First-principles data

BaSrNi (C2/m) by r2SCAN+rVV10 -> total spin moment per formula unit 0.00 μB
V4S2Te3Se3 (Pm) by rVV10 (remark: another spin order may be lower) -> total spin moment per formula unit 3.39 μB
MgAu2Ga (P63/mmc) by r2SCAN -> total spin moment per formula unit 0.00 μB
CaMnOS (Cmc2_1) by PBEsol (remark: not the ground state) -> total spin moment per formula unit 5.0 μB